When Fr<sub>3</sub>FeF<sub>6</sub> [Fm-3m] is calculated with r2SCAN+U, the density of states effective mass for electrons is 38 m₀, the conduction-band effective DOS at 300 K is 5.8e+21 cm^-3, the ΔE to next CB (same spin) is 0.00 eV, the m<sub>h</sub>* (DOS) is 32 m₀, the effective density of states in the valence band at 300 K is 4.5e+21 cm^-3 and the spacing between the uppermost valence band and the next one of like spin is 0.00 eV.

We ran r2SCAN+U on ScPuO<sub>5</sub> [C2/c] and found that its cell volume per atom is 13.9 A^3/atom.

We ran MACE-MPA-0+D3(BJ) (machine-learned potential) on BeHg<sub>2</sub>Se<sub>3</sub> [Cmc2<sub>1</sub>] and found that its cell volume per atom is 24.4 A^3/atom.

We ran r²SCAN on Ga<sub>7</sub>N<sub>3</sub>SbAs<sub>3</sub> [R3] and found that its m<sub>e</sub>* is 0.06 m₀.

When YAgTeS [P21] is calculated with r2SCAN+rVV10, the bulk modulus is 60 GPa.

We ran r2SCAN+rVV10 on SrGa<sub>4</sub>Te<sub>7</sub> [Pmn2<sub>1</sub>] and found that its energy above the hull (EAH) is 52 meV/atom, its cohesive energy of the solid is 3.25 eV atom⁻¹, its calculated density is 5.24 g cm⁻³ and its formation energy per atom including spin-orbit coupling is -0.611 eV atom⁻¹.

When ordered BeTe<sub>0.5</sub>Se<sub>0.5</sub> [P-4m2] (at 300 K) is calculated with r²SCAN, the lattice thermal conductivity is 46 W m⁻¹ K⁻¹, the lattice thermal conductivity κ<sub>pure</sub> of isotopically pure material is 66 W m⁻¹ K⁻¹, the κ<sub>lat</sub> (grain size 100 nm) is 19 W m⁻¹ K⁻¹, the lattice contribution to the thermal diffusivity is 27 mm²/s, the C<sub>V</sub> is 1.71 MJ/(m³ K) and the anharmonic phonon line width in % of frequency (heat-capacity-weighted average) is 0.33.

We ran PBEsol on LiAgSe [Cmme] and found that its static dielectric constant κ is 8.9.

When GaCr<sub>5</sub>S<sub>8</sub> [Cm] is calculated with HSE06, the computed direct gap E<sub>g</sub>^dir is 2.22 eV.

When YRh<sub>6</sub>Ge<sub>3</sub>Si [P-6m2] is calculated with r²SCAN (remark: metallic, and in good metals electrons carry most of the heat), the K/G is 2.27, the v<sub>l</sub> is 5.82 km/s, the v<sub>t</sub> is 3.07 km/s, the average elastic wave velocity v<sub>m</sub> is 3.43 km/s, the Debye temperature (Θ<sub>D</sub>) is 413 K and the minimal lattice thermal conductivity (k<sub>min</sub>) is 1.1 W m⁻¹ K⁻¹.

When crystalline TaN on amorphous HfO2 is calculated with r2SCAN with HSE06 band edges (remark: a learned potential made the glass; doubtful), the p-SBH is 3.233 eV.

When V<sub>O</sub> in devitrite (Na<sub>2</sub>Ca<sub>3</sub>Si<sub>6</sub>O<sub>16</sub>) (site 2i at 0.28 1.0 0.98) is calculated with HSE06 (remark: further charges may be stable), the charge-state transition level (+2/0) referenced to the VBM is 3.04 eV and the charge-state transition level (+2/0) under the CBM is 3.04 eV.

When the (110) surface of WCr8 [I4/mmm] (18.2 Å film) is calculated with PBEsol, the γ<sub>surf</sub> is 3.67 J/m^2.

When Zn<sub>3</sub>GaRhO<sub>6</sub> [R3m] is calculated with r²SCAN, the frequency of the most intense Raman mode is 468 1/cm, the percent of the area under the Raman spectrum due to the strongest band is 33, the scattering efficiency of the strongest Raman line is 110 ×10⁻⁹ per cm per sr, the spectrally integrated Raman efficiency (all bands) is 340 ×10⁻⁹ per cm per sr and the mean optical dielectric constant is 5.05.

We ran r2SCAN+rVV10 on Cmcm ZrSi(010) on I4/mmm Mn<sub>2</sub>Au(001) and found that its work per unit area to separate the interface into two free surfaces is 2.70 J/m^2, its minimum distance across the interface d<sub>min</sub> is 2.28 Å and its contact potential difference is 0.52 eV.

We ran r2SCAN+rVV10 on La<sub>2</sub>Mg<sub>2</sub>Te<sub>5</sub> [Pm] and found that its calculated density is 5.22 g cm⁻³, its energy relative to competing phases is 37 meV/atom and its cohesive energy of the solid is 4.20 eV atom⁻¹.

When MoPd3 [R-3m] is calculated with PBEsol, the Debye temperature from elastic constants is 325.1 K.

When Zr<sub>4</sub>S<sub>2</sub>Se<sub>5</sub>Te [P3m1] is calculated with SOGGA, the density of states N(E) averaged over approximately E<sub>F</sub> ± 0.4 eV is 0.212 states/eV per atom.

We ran r2SCAN+U shifted to the HSE06 gap on RbMnHP<sub>3</sub>O<sub>10</sub> [C2/c] and found that its refractive index nearly perpendicular to (100) at a wavelength of 589 nm is 1.56, its refractive index n along [010] at λ = 589 nm is 1.67 and its n(589 nm) at 5° from c is 1.69.

We ran self-consistent phonons (a learned potential corrected by r2SCAN+rVV10, on DFT's structure as the potential relaxed it when warm) on MgHgSeS [R3m] and found that its dynamical stabilization temperature (SCPH, r2SCAN-corrected potential) is 0.0 K, its anharmonicity score at 300 K for classical nuclei from SCPH with an r²SCAN-corrected ML potential is 0.32, its SCPH static frequency of the lowest cell-doubling phonon at 300 K with an r2SCAN-corrected MLIP is 13 1/cm, its static frequency of the lowest Γ-point optical phonon at 300 K from SCPH with an r2SCAN-corrected potential is 39 1/cm, its static ω of the lowest optical phonon at Γ (if polar, T = 300 K, SCPH, r²SCAN-corrected ML potential) is 39 1/cm and its SCPH lowest static phonon frequency of the superlattice at 300 K with an interatomic potential corrected to the r2SCAN level is 13 1/cm.

We ran r2SCAN+U on CuZn<sub>2</sub>WO<sub>6</sub> [P2<sub>1</sub>/c] and found that its critical temperature for antiferromagnetic order is 15 K, its mean-field transition temperature T<sub>MF</sub> is 32 K, its Curie–Weiss temperature is -26 K, its magnon bandwidth is 18 meV, its spin-wave velocity along the fastest direction is 11 km/s and its spin-wave velocity along the slowest direction is 0.20 km/s.

When Y<sub>3</sub>WO<sub>7</sub> [Cmcm] is calculated with HSE06, on the structure from r2SCAN+U+rVV10, of the electrons alone, at long wavelengths, the birefringence is 0.040 and the refraction index is 2.051.

When a disordered solid solution of Hf<sub>0.25</sub>W<sub>0.75</sub>Se<sub>2</sub> [P6<sub>3</sub>/mmc] is calculated with r2SCAN+rVV10, the ΔE<sub>mix</sub> is 65.4 meV/atom, the Ω (regular solution model) is 1.046 eV per shared site, the net magnetic spin moment μ<sub>spin</sub> is 0.00 Bohr magnetons per atom, the calculated density is 8.72 g cm⁻³ and the relative volume of mixing ΔV<sub>mix</sub>/V<sub>Vegard</sub> is -0.8 %.

When Rb<sub>3</sub>GdP<sub>2</sub>S<sub>8</sub> [P2<sub>1</sub>] is calculated with r2SCAN+rVV10, the opposite-spin valence band edge below the VBM is 0.03 eV and the energy of the other spin channel's band edge above the conduction band minimum is 0.17 eV.

When K<sub>2</sub>CePu<sub>2</sub>S<sub>6</sub> [C2/m] is calculated with r2SCAN+rVV10, the Fermi-level DOS including spin-orbit effects is 0.65 per eV per atom.

When Ni<sub>4</sub>In [I4/m] is calculated with r²SCAN, the R(450 nm) is 57 %, the R(550 nm) is 62 %, the R(633 nm) is 65 % and the R(650 nm) is 65 %.

When Ag<sub>2</sub>CdGeTe<sub>2</sub>Se<sub>2</sub> [C2] is calculated with HSE06 + SOC, the S (undoped, highest-σ direction, 600 K) is -391 uV/K, the S (undoped, highest-σ direction, 900 K) is -254 uV/K, the Seebeck coefficient α without doping (second most conductive axis, T = 600 K) is -356 uV/K, the Seebeck coefficient α without doping (second most conductive axis, T = 900 K) is -248 uV/K, the intrinsic thermopower along the third most conductive direction at 600 K is -431 uV/K and the intrinsic thermopower along the third most conductive direction at 900 K is -284 uV/K.

We ran PBEsol on PbSnMgTe<sub>3</sub> [Imm2] (+2% biaxial strain in the (100) plane) and found that its strain energy is 6.270 meV/atom and its mean in-plane normal stress in the tension-positive convention is 1.617 GPa.

When Zn<sub>12</sub>Sn<sub>12</sub>BiAs<sub>6</sub>P<sub>17</sub> [C2] is calculated with r2SCANh, the heat of formation is -0.26 eV atom⁻¹.

When HfPt<sub>6</sub>Ga [P4/mmm] is calculated with r²SCAN, the shear modulus G is 86.7 GPa, the Young's modulus (Y) is 232 GPa, the Poisson ratio (ν) is 0.34, the calculated density is 19 g cm⁻³, the bulk modulus is 241 GPa and the A^U is 0.30.

When Sr2Rh2Cd [Immm] is calculated with r²SCAN, the V<sub>zz</sub>(Sr) is -5.55 ×10²¹ V/m², the electric field gradient asymmetry η at the strontium nucleus is 0.64, the magnitude of C<sub>Q</sub>(Sr) is 40.9 MHz, the highest Sr NQR frequency is 6.59 MHz, the V<sub>zz</sub>(Rh) is -3.73 ×10²¹ V/m² and the electric field gradient asymmetry η at the rhodium nucleus is 0.25.

When C12H8MnN10 [P-1] is calculated with r2SCAN+rVV10, the K/G is 2.99, the v<sub>l</sub> is 3.43 km/s, the v<sub>t</sub> is 1.65 km/s, the average elastic wave velocity v<sub>m</sub> is 1.86 km/s, the Debye temperature (Θ<sub>D</sub>) is 246 K and the minimal lattice thermal conductivity (k<sub>min</sub>) is 0.74 W m⁻¹ K⁻¹.